Computed values

LaRh4O8 in R-3m
functional: DFT (r2SCAN)
magnetization: 0.065 T
spin polarization P at the Fermi energy: -77 %

Co2(OH)3Br in C2/m
functional: r2SCAN+U
magnetization: 0.34 T

tetragonal Y-Sc-Al compound YSc$_{5}$Al$_{4}$ in P4/mmm, no. 123
functional: DFT (r2SCAN)
magnetization: 0.040 T
spin polarization P at the Fermi energy: 25 %

tetragonal La-Y-Au-Zn compound LaYAuZn in P4mm, no. 99
functional: DFT (r2SCAN)
magnetization: 0.023 T
spin polarization P at the Fermi energy: -7 %

Ca3RuO6 in P21/c
functional: DFT (r2SCAN)
magnetization: 0.18 T
spin polarization P at the Fermi energy: 100 %

RbPb2NpI8 in P2/m
functional: r2SCAN+U
magnetization: 0.081 T

Na2CuSnSe4 in I-4
functional: r2SCAN+rVV10
magnetization: 0.057 T

trigonal yttrium technetium oxide (YTc$_{2}$O$_{8}$) in P$\bar{3}$m1, no. 164
functional: r2SCAN+rVV10
magnetization: 0.071 T
spin polarization P at the Fermi energy: 91 %

tetragonal Ti-Co-In compound Ti$_{4}$Co$_{5}$In in P4/mmm, no. 123
functional: DFT (r2SCAN)
magnetization: 0.36 T
spin polarization P at the Fermi energy: 58 %

hexagonal Ce-Ag-Sn compound Ce$_{5}$AgSn$_{3}$ in P6$_{3}$/mcm, no. 193
functional: DFT (r2SCAN)
magnetization: 0.31 T
spin polarization P at the Fermi energy: 88 %

orthorhombic cesium ytterbium indium selenide (CsYbInSe$_{3}$) in Cmcm, no. 63
functional: r2SCAN+rVV10
magnetization: 0.007 T
spin polarization P at the Fermi energy: -82 %

monoclinic potassium cerium yttrium selenide (K$_{2}$CeYSe$_{4}$) in P2/m, no. 10
functional: r2SCAN+rVV10
magnetization: 0.049 T

orthorhombic tantalum manganese boride (TaMn$_{2}$B$_{4}$) in Immm, no. 71
functional: DFT (r2SCAN)
magnetization: 0.88 T
spin polarization P at the Fermi energy: -20 %

orthorhombic francium silver uranium selenide (FrAgUSe$_{3}$) in Cmcm, no. 63
functional: r2SCAN+rVV10
magnetization: 0.13 T

tetragonal Mn-Fe-Rh compound MnFe$_{3}$Rh$_{4}$ in P4/mmm, no. 123
functional: DFT (r2SCAN)
magnetization: 1.96 T
spin polarization P at the Fermi energy: -50 %

trigonal cesium potassium magnesium fluoride (Cs$_{3}$KMg$_{2}$F$_{9}$) in P$\bar{3}$m1, no. 164
functional: DFT (r2SCAN)
magnetization: 0.046 T
spin polarization P at the Fermi energy: -100 %

tetragonal Y-Ni-Pd compound YNi$_{4}$Pd$_{8}$ in I4/mmm, no. 139
functional: DFT (r2SCAN)
magnetization: 0.30 T
spin polarization P at the Fermi energy: -68 %

monoclinic Co$_{2}$Cu$_{6}$Sr$_{5}$Ba$_{3}$O$_{24}$ in Cm, no. 8
functional: DFT (r2SCAN)
magnetization: 0.023 T
spin polarization P at the Fermi energy: -25 %

TiVSe4 in C2/m
functional: r2SCAN+rVV10
magnetization: 0.11 T
spin polarization P at the Fermi energy: 56 %

tetragonal Y$_{4}$CBi$_{2}$ in I4/mmm, no. 139
functional: r2SCAN+rVV10
magnetization: 0.054 T
spin polarization P at the Fermi energy: 27 %

tetragonal Pd-Ag-Au compound Pd$_{12}$Ag$_{3}$Au in P4/mmm, no. 123
functional: DFT (r2SCAN)
magnetization: 0.12 T
spin polarization P at the Fermi energy: -23 %

monoclinic cesium strontium chromium sulfide (CsSrCrS$_{4}$) in P2$_{1}$/m, no. 11
functional: r2SCAN+rVV10
magnetization: 0.061 T
spin polarization P at the Fermi energy: 100 %

cubic francium molybdenum fluoride (Fr$_{3}$MoF$_{6}$) in Fm$\bar{3}$m, no. 225
functional: r2SCAN+U
magnetization: 0.15 T

rhombohedral calcium europium telluride (CaEuTe$_{2}$) in R$\bar{3}$m, no. 166
functional: r2SCAN+rVV10
magnetization: 0.61 T
spin polarization P at the Fermi energy: 100 %

monoclinic cesium rhenium chloride (CsReCl$_{6}$) in C2/c, no. 15
functional: r2SCAN+rVV10
magnetization: 0.11 T
spin polarization P at the Fermi energy: 100 %

monoclinic platinum chromium sulfide (Pt$_{2}$CrS$_{6}$) in C2/m, no. 12
functional: r2SCAN+rVV10
magnetization: 0.17 T
spin polarization P at the Fermi energy: 35 %

monoclinic sodium copper manganese sulfide (Na$_{2}$CuMnS$_{4}$) in C2, no. 5
functional: DFT (r2SCAN)
magnetization: 0.14 T
spin polarization P at the Fermi energy: 100 %

cubic Sc-Fe-Zn compound ScFe$_{4}$Zn in F$\bar{4}$3m, no. 216
functional: DFT (r2SCAN)
magnetization: 1.26 T
spin polarization P at the Fermi energy: -40 %

BaFePu2N4 in Cmcm
functional: DFT (r2SCAN)
magnetization: 0.37 T
spin polarization P at the Fermi energy: 100 %

orthorhombic V-Mo-Fe compound V$_{6}$MoFe$_{5}$ in Immm, no. 71
functional: DFT (r2SCAN)
magnetization: 0.27 T
spin polarization P at the Fermi energy: 35 %

VNi9In2 in P4/mmm
functional: DFT (r2SCAN)
magnetization: 0.059 T
spin polarization P at the Fermi energy: -69 %

cubic barium zinc iron oxide (Ba$_{2}$ZnFeO$_{6}$) in Fm$\bar{3}$m, no. 225
functional: r2SCAN+U
magnetization: 0.37 T
spin polarization P at the Fermi energy: -97 %